{"formula": "TlMoCl5", "sg": "P-1, #2", "xc": "r²SCAN+U+rVV10", "sizes of spin moments (with spin-orbit coupling, Mo) [μB]": 1.43, "net spin moment (with spin-orbit coupling) [μB per formula unit]": 2.00}
{"formula": "AgF3(100)", "sg": "Pnma, #62", "case": "8.6 Å thin film", "xc": "r2SCAN meta-GGA", "density of states within about 0.2 eV of the Fermi level [states/eV per atom]": 0.283}
{"formula": "Hf5ZrC4", "sg": "C2/m", "xc": "r2SCAN meta-GGA", "states at the Fermi level per eV per atom of its element (Hf 5d)": 0.89, "states at the Fermi level per eV per atom of its element (Zr 4d)": 0.29, "states at the Fermi level per eV per atom of its element (C 2p)": 0.16}
{"formula": "La2Pd3Zn5", "sg": "Ibam", "xc": "r2SCAN meta-GGA", "resistivity times mean free path along worst axis [×10⁻¹⁶ Ω m²]": 24.7}
{"formula": "Hf3Zr2NbN6", "sg": "P3m1, #156", "xc": "HSE06 hybrid DFT", "volume [Å³ per atom]": 11}
{"formula": "Sc2ZrPt3", "sg": "Cmmm, #65", "xc": "r2SCAN meta-GGA", "energy of formation [eV per atom]": -1.2}
{"formula": "Zn3GaN3", "sg": "P-6m2, #187", "xc": "r2SCAN meta-GGA", "energy of formation [eV per atom]": -0.2}
{"formula": "Sc2GeO5", "sg": "C2/c", "case": "(001) surface, ending in half a plane of O over GeO, Sc, half a plane of O and O", "xc": "r2SCAN meta-GGA", "computed gap at face [eV]": 4.46}
{"formula": "titanite-type CaAlSiO4F", "case": "Co at the Al position (CoAl)", "xc": "DD-RSH-CAM", "remark": "further charges may be stable", "transition level above valence band (+1/0) [eV]": 0.91, "transition level below conduction band (+1/0) [eV]": 8.71, "transition level above valence band (0/-1) [eV]": 2.42, "transition level below conduction band (0/-1) [eV]": 7.20, "transition level above valence band (-1/-2) [eV]": 9.57, "transition level below conduction band (-1/-2) [eV]": 0.05}
{"formula": "W3NbC2N2", "sg": "Pmm2, #25", "xc": "PBEsol+SOC", "density of states within about 0.2 eV of the Fermi level [states/eV per atom]": 0.261}
{"formula": "Ir2SiO7", "sg": "C2/c, #15", "xc": "r2SCAN meta-GGA", "volume [Å³ per atom]": 10}
{"formula": "Na3Gd2(BO3)3", "sg": "Amm2", "xc": "r²SCAN shifted to the HSE06 gap", "refractive index at long wavelengths": 1.73, "electronic permittivity": 2.99, "refractive index at 589 nm": 1.75, "birefringence at long wavelengths": 0.017, "birefringence at 589 nm": 0.018, "Abbe number": 54}
{"formula": "MgZr2O5", "sg": "Cmcm, #63", "xc": "HSE06 hybrid DFT", "computed least direct gap [eV]": 6.17}
{"formula": "Zn2P4O12·8H2O", "sg": "P-1, #2", "xc": "r2SCAN meta-GGA", "electron density of states mass [m_e]": 0.51, "effective density of conduction states at 300 K [per cm³]": 9e+18, "distance to the next conduction band [eV]": 2.25, "hole mass [m_e]": 11, "hole density of states mass [m_e]": 9.6, "effective density of valence states at 300 K [per cm³]": 7.4e+20}
{"formula": "RbMnIO6", "sg": "P312", "xc": "r2SCAN meta-GGA", "energy of formation [eV per atom]": -1.2}
{"formula": "W on amorphous ZrO2", "xc": "r²SCAN with HSE06 band edges", "remark": "a learned potential made the glass; doubtful", "hole barrier [eV]": 3.86}